Simulation summary

With RPA+ on r2SCAN's orbitals, we obtain for diffusion of interstitial tin in diamond-cubic elemental silicon (charge state +2) a migration barrier (in all three dimensions) of 1.09 eV.
Calculations on vacancy-assisted diffusion of substitutional indium on hafnium sites in polar orthorhombic hafnium(IV) oxide (charge state -5) with HSE06 (remark: The guest and the vacancy have formal charges of one sign, so they may repel, and be kept together only by the definition; The r2SCAN search in 96 sites also met a path whose top is at only about 2.2 eV; this method missed its lab check) yield a migration barrier (within the (0 1 0) plane) of 2.77 eV.